| Crystal | Space group | System | Theory | Result | experiment |
|---|---|---|---|---|---|
| vacancy-ordered double perovskite cesium chlorostannate | - | - | PBEsol | frequency of the lowest Γ-point optical mode (negative values denote imaginary frequencies) 46.30 cm^-1 | - |
| cuprite red copper oxide | - | (001) plane strained biaxially by +1% | r2SCAN | computed energy band gap 0.77 eV | unstrained Cu2O (Pn-3m): band gap 2.17 eV (300 K, direct) |
| NiCu2 | C2/m | (100) surface, 15.2 Å film | PBE | WF 4.41 eV | - |
| Mg2NCl | R-3m | - | PBE | atomic volume 14.3 Å³/atom | - |